Formula, Symmetry, Functional, Result
Y4GeAs2Se, "P2/m, no. 10", r2SCAN meta-GGA, field gradient Vzz (Ge) 1.92 ×10²¹ V/m²; field gradient's asymmetry (Ge) 0.80; quadrupole coupling size (Ge) 9.10 MHz; highest NQR line (Ge) 1.44 MHz; field gradient Vzz (Se) -2.52 ×10²¹ V/m²; field gradient's asymmetry (Se) 0.20
Hg2ZrS2, "P-3m1, no. 164", r2SCAN+rVV10, field gradient Vzz (Zr) -1.40 ×10²¹ V/m²; field gradient's asymmetry (Zr) 0.00; quadrupole coupling size (Zr) 5.94 MHz; highest NQR line (Zr) 1.78 MHz; field gradient Vzz (S) 0.99 ×10²¹ V/m²; field gradient's asymmetry (S) 0.00
Ru2HfGa, "P4/mmm, no. 123", r2SCAN meta-GGA, field gradient Vzz (Ru) -4.35 ×10²¹ V/m²; field gradient's asymmetry (Ru) 0.00; quadrupole coupling size (Ru) 48.4 MHz; highest NQR line (Ru) 14.5 MHz; field gradient Vzz (Hf) 4.22 ×10²¹ V/m²; field gradient's asymmetry (Hf) 0.00
Ba2Zn4SnSi3, P4mm, r2SCAN meta-GGA, field gradient Vzz (Sn) 11.6 ×10²¹ V/m²; field gradient's asymmetry (Sn) 0.00
chalcopyrite CdSnAs2, I-42d, r2SCAN+rVV10, field gradient Vzz (Cd) 1.84 ×10²¹ V/m²; field gradient's asymmetry (Cd) 0.00; field gradient Vzz (Sn) 0.05 ×10²¹ V/m²; field gradient's asymmetry (Sn) 0.00; field gradient Vzz (As) -14.9 ×10²¹ V/m²; field gradient's asymmetry (As) 0.71
CsRb4CuO2Se, "P4/mmm, no. 123", r2SCAN+rVV10, field gradient Vzz (O) 5.22 ×10²¹ V/m²; field gradient's asymmetry (O) 0.00; quadrupole coupling size (O) 3.23 MHz; highest NQR line (O) 0.970 MHz; field gradient Vzz (Se) 2.17 ×10²¹ V/m²; field gradient's asymmetry (Se) 0.00
Y3Rh9Sn3Ge2, "P-62m, no. 189", r2SCAN meta-GGA, field gradient Vzz (Y) 2.12 ×10²¹ V/m²; field gradient's asymmetry (Y) 0.06; field gradient Vzz (Sn) 2.82 ×10²¹ V/m²; field gradient's asymmetry (Sn) 0.35; field gradient Vzz (Ge) -4.41 ×10²¹ V/m²; field gradient's asymmetry (Ge) 0.00
Y3Mg3Cu2Au, "P-62m, no. 189", r2SCAN meta-GGA, field gradient Vzz (Y) 1.52 ×10²¹ V/m²; field gradient's asymmetry (Y) 0.70; field gradient Vzz (Mg) 0.35 ×10²¹ V/m²; field gradient's asymmetry (Mg) 0.87; quadrupole coupling size (Mg) 1.68 MHz; highest NQR line (Mg) 0.455 MHz
AgMg2WO6, "P21/c, no. 14", r2SCAN meta-GGA, field gradient Vzz (Ag) 6.61 ×10²¹ V/m²; field gradient's asymmetry (Ag) 0.55; field gradient Vzz (Mg) -1.41 ×10²¹ V/m²; field gradient's asymmetry (Mg) 0.31; quadrupole coupling size (Mg) 6.79 MHz; highest NQR line (Mg) 2.00 MHz
MnCoB2, "Pmc21, no. 26", r2SCAN meta-GGA, field gradient Vzz (Mn) -1.26 ×10²¹ V/m²; field gradient's asymmetry (Mn) 0.77; quadrupole coupling size (Mn) 10.0 MHz; highest NQR line (Mn) 2.75 MHz; field gradient Vzz (Co) -1.90 ×10²¹ V/m²; field gradient's asymmetry (Co) 0.65
Ti2NbP, "Pnma, no. 62", r2SCAN meta-GGA, field gradient Vzz (Ti) -0.57 ×10²¹ V/m²; field gradient's asymmetry (Ti) 0.85; quadrupole coupling size (Ti) 3.40 MHz; highest NQR line (Ti) 0.671 MHz; field gradient Vzz (Nb) -2.64 ×10²¹ V/m²; field gradient's asymmetry (Nb) 0.27
Au2Sb, "Cmcm, no. 63", r2SCAN meta-GGA, field gradient Vzz (Sb) -10.8 ×10²¹ V/m²; field gradient's asymmetry (Sb) 0.02; quadrupole coupling size (Sb) 141 MHz; highest NQR line (Sb) 42.4 MHz